Calculated properties

monoclinic Mg4Mo2O9 (space group #15) was studied in r2SCAN+U, where its energy gain ΔE of the spin-spiral (SS) state vs. the lowest collinear state equals 0.0 meV per magnetic atom, its departure from collinearity between the closest mutually rotated neighbouring moments in the spiral equals 0.00 ° and its spin-spiral twist rate q equals 0 ° per nm.

Within r2SCAN+U, monoclinic Bi12NiO20 (space group #5) is found to have an energy gain ΔE of the spin-spiral (SS) state vs. the lowest collinear state of 0.0 meV per magnetic atom, a fractional lowering of the spin-twist energy by competing exchange of 165 %, a departure from collinearity between the closest mutually rotated neighbouring moments in the spiral of 0.00 ° and a spin-spiral twist rate q of 0 ° per nm.